{"formula": "S3 V2", "sg": "P21/m, No. 11", "xc": "r²SCAN shifted to the HSE06 gap", "long-wavelength refractive index": 3.44, "ion-clamped dielectric constant": 11.8, "refractive index n (λ = 589 nm)": 3.92, "long-wavelength birefringence": 0.219, "optical anisotropy Δn (589 nm)": 1.394, "energy at which direct absorption first reaches 1 per micrometre [eV]": 1.29}
{"formula": "Po1 Rb1", "sg": "Pbam, No. 55", "xc": "r²SCAN shifted to the HSE06 gap with spin–orbit coupling", "long-wavelength refractive index": 3.00, "ion-clamped dielectric constant": 8.98, "long-wavelength birefringence": 1.405, "optical anisotropy Δn (589 nm)": 0.284, "energy at which direct absorption first reaches 1 per micrometre [eV]": 1.08}
{"formula": "Ba2SrSnS4", "sg": "Imma", "xc": "r²SCAN+rVV10 shifted to the HSE06 gap", "long-wavelength refractive index": 2.43, "ion-clamped dielectric constant": 5.90, "refractive index n (λ = 589 nm)": 2.62, "long-wavelength birefringence": 0.028, "optical anisotropy Δn (589 nm)": 0.033, "energy at which direct absorption first reaches 1 per micrometre [eV]": 2.78}
{"formula": "Cs1 Rb1 Se2", "sg": "P-62m, No. 189", "xc": "r²SCAN+rVV10 shifted to the HSE06 gap", "long-wavelength refractive index": 1.88, "ion-clamped dielectric constant": 3.53, "refractive index n (λ = 589 nm)": 1.97, "long-wavelength birefringence": 0.264, "optical anisotropy Δn (589 nm)": 0.294, "energy at which direct absorption first reaches 1 per micrometre [eV]": 2.57}
{"formula": "Ce3 O8 Pu1", "sg": "Cmmm, No. 65", "xc": "r²SCAN shifted to the HSE06 gap", "long-wavelength refractive index": 2.37, "ion-clamped dielectric constant": 5.61, "refractive index n (λ = 589 nm)": 2.50, "long-wavelength birefringence": 0.043, "optical anisotropy Δn (589 nm)": 0.070, "energy at which direct absorption first reaches 1 per micrometre [eV]": 2.88}
{"formula": "Cu1 Hf1 In1 S2 Se1", "sg": "Cmcm, No. 63", "xc": "r²SCAN shifted to the HSE06 gap", "long-wavelength refractive index": 3.09, "ion-clamped dielectric constant": 9.52, "refractive index n (λ = 589 nm)": 3.49, "long-wavelength birefringence": 0.145, "optical anisotropy Δn (589 nm)": 0.301, "energy at which direct absorption first reaches 1 per micrometre [eV]": 1.59}
{"formula": "RbNa2Bi", "sg": "Pmmn", "xc": "r²SCAN+rVV10 shifted to the HSE06 gap", "long-wavelength refractive index": 3.03, "ion-clamped dielectric constant": 9.15, "refractive index n (λ = 589 nm)": 3.48, "long-wavelength birefringence": 0.236, "optical anisotropy Δn (589 nm)": 0.416, "energy at which direct absorption first reaches 1 per micrometre [eV]": 0.57}
{"formula": "Mn1 O1 Se6 Y4", "sg": "P63mc, No. 186", "xc": "r²SCAN shifted to the HSE06 gap", "long-wavelength refractive index": 2.70, "ion-clamped dielectric constant": 7.29, "refractive index n (λ = 589 nm)": 2.90, "long-wavelength birefringence": 0.055, "optical anisotropy Δn (589 nm)": 0.073, "Abbe number Vd": 9.9}